DFT results

- Y5Se5S2 (C2/m): r²SCAN+rVV10 reflection dip wavelength λ_dip 720 nm, dip reflectivity R_dip 14 %
- RuRh₅ (Cmmm, no. 65): DFT (r2SCAN) reflection dip wavelength λ_dip 400 nm, dip reflectivity R_dip 75 %
- BaRhSn (P4/nmm, no. 129): DFT (r2SCAN) reflection dip wavelength λ_dip 550 nm, dip reflectivity R_dip 38 %
- Fr₂TlAgI₆ (Fm-3m, no. 225): r²SCAN+rVV10 reflection dip wavelength λ_dip 410 nm, dip reflectivity R_dip 8 %
- Sc₂PO (R-3m, no. 166): DFT (r2SCAN) reflection dip wavelength λ_dip 550 nm, dip reflectivity R_dip 27 %
- SrPdAgSb₂ (P4/nmm, no. 129): DFT (r2SCAN) reflection dip wavelength λ_dip 570 nm, dip reflectivity R_dip 24 %
- Y5MgAl3 (P63/mcm): DFT (r2SCAN) reflection dip wavelength λ_dip 390 nm, dip reflectivity R_dip 43 %
- LaGa₄Al₂ (Immm, no. 71): DFT (r2SCAN) reflection dip wavelength λ_dip 440 nm, dip reflectivity R_dip 59 %
- CaZn₃In (Cmme, no. 67): DFT (r2SCAN) reflection dip wavelength λ_dip 440 nm, dip reflectivity R_dip 49 %
- Sc₂Pd₆Al (R-3m, no. 166): DFT (r2SCAN) reflection dip wavelength λ_dip 700 nm, dip reflectivity R_dip 53 %
- V₄GaC₂S (P-6m2, no. 187): DFT (r2SCAN) reflection dip wavelength λ_dip 660 nm, dip reflectivity R_dip 48 %